Calculated properties

r²SCAN run on cubic Ga1 Mg1 Sc1 (F-43m) finished: cell volume (Z = 4) = 267.6 Å³, volume per atom = 22.30 Å³
r²SCAN+rVV10 run on Sr2IrPtIn4 (Amm2) finished: cell volume (16 atoms) = 383.3 Å³, volume per atom = 23.96 Å³
LAK run on alpha-zirconium monosilicide (Pnma) finished: cell volume = 144.4 Å³, number of formula units Z = 4
GGA-PBEsol run on A15 V3Pb finished: cell volume = 122.2 Å³, number of formula units Z = 2, volume per atom = 15.28 Å³
PET-MAD-S 1.6 (machine-learned potential) run on tetragonal Nb1 Pt4 V3 (I4/mmm) finished: cell volume (Z = 2) = 233.5 Å³
MACE-MPA-0 (machine-learned potential) run on trigonal Al1 As1 In1 P1 (P3m1) finished: cell volume = 99.02 Å³, number of formula units Z = 1, volume per atom = 24.76 Å³
r²SCAN run on monoclinic Cu3 O6 Sc1 (C2/c) finished: cell volume = 833.6 Å³, number of formula units Z = 8, volume per atom = 10.42 Å³
HSE run on SrPt3P (P4mm) finished: cell volume = 91.50 Å³, number of formula units Z = 1
r²SCAN run on tetragonal Ca5 O1 Sb2 Te1 (P4/mmm) finished: cell volume (9 atoms) = 246.0 Å³
HSE run on monoclinic Be2 Pb1 Se4 Zn1 (Pm) finished: cell volume (Z = 1) = 183.4 Å³
PET-MAD-S 1.6+D3(BJ) (machine-learned potential) run on InGaPSb (Pmm2) finished: cell volume = 212.7 Å³, number of atoms in the cell = 8
r²SCAN+rVV10 run on β-MgPd3 finished: cell volume = 60.18 Å³, number of formula units Z = 1